crystal; symmetry; functional; remark; result
NbMo2Se2Te4; P3m1; BEEF-vdW; -; "cell volume 237.5 Å³; number of atoms in the cell 9"
Co4GeSi3; R3; r2SCAN; -; "cell volume (hexagonal axes) 263.1 Å³; number of atoms in the cell 24; volume per atom 10.96 Å³"
Ni2Co3O8; C2/m; r2SCAN; -; cell volume (26 atoms) 249.9 Å³
OsCe2; I4/mmm, #139; PBE; -; "cell volume 128.6 Å³; number of atoms in the cell 6; volume per atom 21.44 Å³"
hcp Ag; -; vdW-DF-C09; -; "cell volume 33.75 Å³; number of atoms in the cell 2; volume per atom 16.88 Å³"
Ga2In4P5As; P3m1, #156; HSE06; -; "cell volume 292.5 Å³; number of formula units Z 1"
MgGaAlO4; R3m, #160; vdW-DF-C09; -; "cell volume (hexagonal axes) 220.5 Å³; number of atoms in the cell 21"
InAsSe3; R3m, #160; HSE06+D3; -; "cell volume (hexagonal axes, 15 atoms) 342.4 Å³; volume per atom 22.83 Å³"
In2Cu; Fm-3m, #225; PBEsol; -; "cell volume 245.7 Å³; number of atoms in the cell 12"
MoTa5; P4/mmm, #123; r2SCAN+rVV10; -; "cell volume 104.5 Å³; number of formula units Z 1"
PdGeF6; R-3m; r2SCAN; doubtful: it relaxed to a cell whose proportions differ from the given one's by over 8%; "cell volume (hexagonal axes, 24 atoms) 363.7 Å³; volume per atom 15.16 Å³"
KScHf2O6; I-42m; PBEsol; -; cell volume (Z = 2) 248.9 Å³
K2MgS2; Ibam; r2SCAN; -; "cell volume 551.8 Å³; number of atoms in the cell 20; volume per atom 27.59 Å³"
LaCdGa2Al; I-4m2; PBEsol; -; cell volume (10 atoms) 207.6 Å³
Zn3RhBa2; P63/mmc, #194; r2SCAN; -; "cell volume 295.1 Å³; number of formula units Z 2"
NiAl6; R-3; PET-OMat-S (machine-learned potential); -; cell volume (hexagonal axes, Z = 3) 317.2 Å³
MoCu2; I4/mmm; HSEsol; -; "cell volume 75.80 Å³; number of atoms in the cell 6"
GaPdYMg; F-43m, #216; r2SCAN+D3(BJ); -; cell volume (16 atoms) 305.5 Å³
TiNbV2N4; P4/mmm; r2SCAN; -; "cell volume 75.77 Å³; number of atoms in the cell 8; volume per atom 9.471 Å³"
NaCl-type CdTe; -; PBE; -; "cell volume 231.8 Å³; number of formula units Z 4"
C15 Pt2La; -; r2SCAN; -; "cell volume 478.8 Å³; number of formula units Z 8"
Lu2O3; R-3c, #167; SevenNet-l3i5 (machine-learned potential); -; "cell volume (hexagonal axes, Z = 6) 408.7 Å³; volume per atom 13.62 Å³"
Al6Cu3LiNi2Y6; P-6, #174; PET-OMat-S (machine-learned potential); -; "cell volume 345.1 Å³; number of atoms in the cell 18"
Co4Y2Ba6O15; C2, #5; PBE+U; -; "cell volume 888.8 Å³; number of atoms in the cell 54"
CoRuSi4; R-3m, #166; PBE; -; "cell volume (hexagonal axes) 254.2 Å³; number of atoms in the cell 18"
BiLa3S3; C2/m, #12; r2SCAN+D3(BJ)-ATM; -; "cell volume 947.0 Å³; number of atoms in the cell 28"
Ca3PBr2Cl; P4/mmm; PBEsol; -; "cell volume 189.9 Å³; number of formula units Z 1"
B2 AlPt; -; AM05+SOC; -; "cell volume 28.52 Å³; number of atoms in the cell 2"
Al3Sc2; P4/m, #83; r2SCAN; -; "cell volume 186.4 Å³; number of atoms in the cell 10"
CaCdAsH; P63mc; GAM; -; "cell volume 175.1 Å³; number of formula units Z 2"
EuLi2GeS4; I-42m, #121; PBEsol; -; "cell volume (Z = 2) 314.2 Å³; volume per atom 19.64 Å³"
MgBaO2; P4/mmm, #123; PBEsol; -; "cell volume (Z = 1) 65.62 Å³; volume per atom 16.41 Å³"